* Ba2PdO2F2 (space group I4/mmm): DFT-r2SCAN transport spin polarization -6 %
* Ca2 Ir1 O4 (space group I4₁/acd): DFT-r2SCAN transport spin polarization -99 %
* Al1 F9 K3 Li2 (space group P3̄m1): DFT-r2SCAN transport spin polarization -100 %
* I8 K2 Nb1 (space group C2/m): r²SCAN+rVV10 transport spin polarization 8 %
* Ba6N3Se (space group P21/m): r²SCAN+rVV10 transport spin polarization 27 %
* Be1 Ce1 Cs1 Se4 (space group P2₁/m): r²SCAN+rVV10 transport spin polarization -46 %
* K1 O6 Pt1 Te1 (space group P312): DFT-r2SCAN transport spin polarization -100 %